Calculated properties

## B2NP (P3m1)
LDA results
volume of the conventional unit cell: 34.33 Å³
number of formula units Z: 1

## K3H2F (Immm)
SevenNet-l3i5 (machine-learned potential) results
volume of the conventional unit cell (Z = 2): 260.3 Å³
volume per atom: 21.69 Å³

## Zr4Ga3Al (Pmm2)
PBEsol results
volume of the conventional unit cell: 151.8 Å³
number of atoms in the cell: 8
volume per atom: 18.97 Å³

## K3In3Bi2 (P-6m2)
PBEsol results
remark: doubtful: the k-mesh, or the interpolation on it, may be too coarse
volume of the conventional unit cell (Z = 1): 292.1 Å³

## Sr4Al5Ga (Amm2)
PBEsol results
volume of the conventional unit cell (20 atoms): 579.5 Å³
volume per atom: 28.98 Å³

## Pb3GeS3Se (R3m)
optB88-vdW results
volume of the conventional unit cell (hexagonal axes): 619.9 Å³
number of atoms in the cell: 24

## Ba2AuO2F (R-3m)
PBEsol results
volume of the conventional unit cell (hexagonal axes): 393.8 Å³
number of formula units Z: 3

## SbTeI (C2/m)
r²SCAN+D4 results
volume of the conventional unit cell: 435.2 Å³
number of formula units Z: 4